First-principles data

| formula | space group | case | functional | result |
|---|---|---|---|---|
| C$_{22}$H$_{10}$Br$_{2}$F$_{4}$ | No. 2 | - | r²SCAN+rVV10 | avg. Bader charge (C) 0.10 e; avg. Bader charge (H) 0.06 e; avg. Bader charge (Br) 0.03 e; avg. Bader charge (F) -0.68 e |
| molybdic oxide-II | - | S-on-O substitution, site 2e at 0.6 0.25 0.18 | HSE06 | zero-phonon transition energy for electron capture by the q = +4 defect 1.95 eV; reorganisation energy λ for electron capture by a centre of charge +4 0.25 eV; ⟨ħω⟩ (e⁻ capture, initial q = +4) 68 meV; lower bound on the Huang–Rhys factor S for electron capture in charge state +4 3.7; classical NMP barrier (e⁻ capture, initial charge state +4) 2.89 eV; luminescence band maximum for radiative capture of an electron by the defect with charge +4 1.70 eV |
| AgAlO2 | Pna21 | - | r2SCAN | rms displacement of O along the a axis at 298 K 0.103 angstrom; O rms displacement from equilibrium along b, ⟨u_b²⟩^(1/2), at 298 K 0.093 angstrom; rms thermal displacement of O atoms parallel to c at 298 K 0.099 angstrom |
| Ba$_{3}$Au$_{3}$In$_{8}$ | No. 12 | - | r2SCAN | resistivity × MFP, worst axis 40.5 ×10⁻¹⁶ Ω m² |